Computed values

| compound | space group | method | result |
|---|---|---|---|
| Mg₂HgTe₃ | Cc, No. 9 | r²SCAN+rVV10 | cell volume V (24 atoms) 811.4 Å³ |
| LiAlSn2O6 | P4/mmm | SevenNet-0 (machine-learned potential) | unit cell volume 128.8 Å³; number of formula units Z 1; volume per atom 12.88 Å³ |
| Heusler LiNi₂Sn | - | GGA-PBE | unit cell volume 217.0 Å³; number of formula units Z 4; volume per atom 13.56 Å³ |
| TiMo₃ | Immm, No. 71 | OFR2 | volume of the unit cell (Z = 2) 123.3 Å³; volume per atom 15.42 Å³ |